Computed values

| formula | symmetry | functional | result |
|---|---|---|---|
| defect chalcopyrite HgGa2S4 | - | r2SCAN | volume of the unit cell 320.5 Å³; number of atoms in the cell 14; volume per atom 22.89 Å³ |
| monoclinic ordered Mg0.5Cd0.5Te0.25Se0.75 | Cm, monoclinic | HSE06 | volume of the unit cell 935.6 Å³; number of atoms in the cell 32 |